Computed values

formula, symmetry, method, result
B3 beryllium sulphide, -, PBE, unit cell volume 115.9 Å³; number of atoms in the cell 8
Ac₃Cu₃Sb₄, I4̄3d, r2SCAN, cell volume (40 atoms) 1047 Å³
Ge₂SeTe, P2₁/m, rev-vdW-DF2, unit cell volume 412.1 Å³; number of formula units Z 4
Fe₂Si₃, P3̄m1, r2SCAN, conventional cell volume 58.15 Å³; number of formula units Z 1; volume per atom 11.63 Å³
Ba2TcO4, C2/m, HSE06, volume of the conventional unit cell (28 atoms) 530.3 Å³
rock-salt MgSe, Fm-3m, PBE+D3(BJ), conventional cell volume 164.3 Å³; number of atoms in the cell 8
Cs2MgSi, Cmcm, PBEsol+D3, cell volume V 628.9 Å³; number of atoms in the cell 16; volume per atom 39.31 Å³
chlorargyrite (silver(I) chloride), -, B3LYP, cell volume V 187.0 Å³; number of atoms in the cell 8; volume per atom 23.37 Å³